1. Pd5Se2 (C2/c): DFT (r2SCAN) magnetic moment 0.00 μB/formula unit
2. Li2CaC (Pmmn): DFT (r2SCAN) magnetic moment 0.00 μB/formula unit
3. Ni2RhTiO6 (R3): r2SCAN+U magnetic moment 3.0 μB/formula unit
4. Ni4AgCu (Amm2): DFT (r2SCAN) (remark: another spin order may be lower) magnetic moment 2.38 μB/formula unit
5. TaW2C (I4/mmm): r2SCANh magnetic moment 0.00 μB/formula unit
6. CuAg3In (Pnma): DFT (r2SCAN) magnetic moment 0.00 μB/formula unit
7. Sc6Mg6ReAu11Sn12 (Pm): DFT-PBEsol magnetic moment 0.00 μB/formula unit
8. KFe3O5 (R32): PBE+U magnetic moment 0.00 μB/formula unit